With DFT-r2SCAN, we obtain for TaFeP (space group F-43m) a unit cell volume (12 atoms) of 168.6 Å³ and a volume per atom of 14.05 Å³.
With DFT-PBE, we obtain for TaNbAsP (space group Pc) a unit-cell volume of 134.3 Å³, a number of atoms in the cell of 8 and a volume per atom of 16.79 Å³.
With r²SCAN+rVV10, we obtain for Sr<sub>3</sub>GeS<sub>2</sub> (space group C2/m) a volume of the unit cell (Z = 4) of 678.0 Å³ and a volume per atom of 28.25 Å³.
Calculations on Li<sub>2</sub>PbUO<sub>6</sub> (space group R3) with DFT-r2SCAN yield a unit-cell volume (hexagonal axes, 30 atoms) of 364.5 Å³.